Simulation summary

1. amorphous Al70Hf22Si8 oxynitride with 34% N: r2SCAN+rVV10 (remark: a learned potential made the glass) Cahill-Pohl lower limit to the thermal conductivity at 300 K 1.3 W m⁻¹ K⁻¹, high-temperature amorphous limit of thermal conductivity (Cahill–Pohl) 1.5 W m⁻¹ K⁻¹, speed of sound (longitudinal) 6.70 km/s, transverse sound velocity 3.64 km/s
2. orthorhombic ZrPdZn in Immm, No. 71: r2SCAN meta-GGA V_zz(Zr) 8.69 ×10²¹ V/m², quadrupole asymmetry parameter for zirconium 0.18, Zr quadrupolar coupling magnitude 37.0 MHz, highest Zr NQR frequency 11.0 MHz, V_zz(Pd) 9.47 ×10²¹ V/m², quadrupole asymmetry parameter for palladium 0.23
3. In2Se3-oct/PdS2 bilayer: r2SCAN+rVV10 binding energy between the layers 14.21 meV Å⁻², vertical distance between the layers 3.244 Å, interlayer dipole step 0.104 eV
4. EuCuSF in P4/nmm: r2SCAN meta-GGA average Eu Bader charge 1.59 e, average Cu Bader charge 0.41 e, average S Bader charge -1.16 e, average F Bader charge -0.84 e
5. ZrSe in Pnma: r2SCAN meta-GGA unscreened Drude plasma energy 2.20 eV, smallest eigenvalue of the unscreened plasma frequency tensor 1.63 eV, lowest bulk plasmon energy 19.38 eV, solar absorptance α_s (opaque) 52 %, daylight transmittance of a 10 nm film 32 %, width of the hyperbolic frequency range 0.00 eV
6. rhombohedral ordered Ba0.5Sr0.5F in R-3m, No. 166: r2SCAN meta-GGA CIELAB lightness 60, a* value 9, b* value 13, CIELAB chroma 16
7. rhombohedral GaAlO3 in R32, No. 155, T = 600 K: r2SCAN meta-GGA percentage ratio of third-order to harmonic forces under classical thermal sampling 17, percentage share of four-phonon interactions in the scattering of heat-conducting phonons 7, coherences' conductivity κ_C as a percentage of total lattice thermal conductivity 13
8. Ta-doped Cu at 500 K: r2SCAN meta-GGA ΔG_seg at grain boundaries -0.606 eV, ΔE_seg (deepest site) -0.716 eV, lattice volume expansion per solute atom 7.861 Å³
9. hexagonal Tm2Mn12P7 in P-6, No. 174: r2SCAN meta-GGA formation energy from the elements -0.77 eV/atom
10. tetragonal Ba2SeH2 in I4/mmm, No. 139: DFT-LDA C33 64.98 GPa, C44 17.98 GPa, Poisson's ratio ν_H in the Hill approximation 0.285, isotropic aggregate V_P 3.670 km/s, transverse elastic wave velocity in the polycrystal 2.012 km/s, Debye characteristic temperature from elastic data 235.6 K
11. tetragonal Sr2Ag3Al4Sn in P-4m2, No. 115: r2SCAN meta-GGA DOS(E_F) (with SOC) 0.38 per eV per atom
12. tetragonal LaCoRuP2 in I-4m2, No. 119: r2SCAN meta-GGA CIELAB lightness 75, a* value -2, b* value 3, CIELAB chroma 4
13. AlAsO4 in I-4: r2SCAN meta-GGA rms atomic displacement of aluminum per Cartesian direction at 298 K 0.100 Å, rms atomic displacement of arsenic per Cartesian direction at 298 K 0.097 Å, rms atomic displacement of oxygen per Cartesian direction at 298 K 0.128 Å
14. tetragonal PtHg4Cl2 in I4/mmm, No. 139: r2SCAN+rVV10 DOS(E_F) (with SOC) 0.14 per eV per atom
15. trigonal Ca2PdIn6 in P-3m1, No. 164: r2SCAN meta-GGA (remark: metallic, and in good metals electrons carry most of the heat) bulk modulus divided by modulus of rigidity 3.67, longitudinal wave velocity 3.37 km/s, shear wave velocity 1.51 km/s, average elastic wave velocity v_m 1.70 km/s, T_Debye 173 K, lower limit of lattice thermal conductivity 0.42 W m⁻¹ K⁻¹
16. TaNbN2 in Pm, Pm order with 33% unlike pairs: MVS DOS within ~0.4 eV of E_F 0.113 states/eV per atom
17. hexagonal VZr2 in P6/mmm, No. 191: DFT (PBEsol) isotropic aggregate V_P 4.905 km/s, transverse elastic wave velocity in the polycrystal 2.450 km/s, Debye characteristic temperature from elastic data 307.6 K
18. Hf4Co7Ge6 in Im-3m: r2SCAN meta-GGA vibrational contribution to the free energy at 50 K 35 meV per atom, vibrational contribution to the free energy at 100 K 32 meV per atom, vibrational contribution to the free energy at 200 K 16 meV per atom, vibrational contribution to the free energy at 298 K -11 meV per atom, vibrational contribution to the free energy at 600 K -135 meV per atom, vibrational contribution to the free energy at 1000 K -358 meV per atom
19. tetragonal TiSi in P4/mmm, No. 123, keeping the TiAl lattice: DFT-LDA lowest zone-centre optic mode frequency (negative when imaginary) 165.5 cm⁻¹
20. monoclinic MgP4 in P2_1/c, No. 14: r2SCAN meta-GGA relative change in cell parameter a (%) for a relative volume change of 1% 0.39, Δb/b (%) per 1% ΔV/V 0.34, percentage change in lattice constant c for a volume change of 1% 0.26
21. Ru, +2% strain along [1-100], no Poisson relaxation: HSE06 hybrid DFT (remark: without LO-TO splitting) highest phonon wavenumber at q = 0 (without LO–TO splitting) 253 cm⁻¹
22. cubic Y4NiAg in F-43m, No. 216: r2SCAN meta-GGA V_zz(Ni) 7.37 ×10²¹ V/m², quadrupole asymmetry parameter for nickel 0.00, Ni quadrupolar coupling magnitude 28.9 MHz, highest Ni NQR frequency 14.4 MHz, V_zz(Ag) -0.61 ×10²¹ V/m², quadrupole asymmetry parameter for silver 0.00
23. tetragonal V4Mn5Ga in P4/mmm, No. 123: r2SCAN meta-GGA total magnetic moment per atom 0.00 μ_B/atom
24. orthorhombic Sc2Cu in Pnma, No. 62: r2SCAN meta-GGA ε″ (interband, 0.5 eV) 50, ε″ (interband, 0.75 eV) 35, ε″ (interband, 1 eV) 34, ε″ (interband, 1.25 eV) 25, ε″ (interband, 1.5 eV) 25, ε″ (interband, 2 eV) 15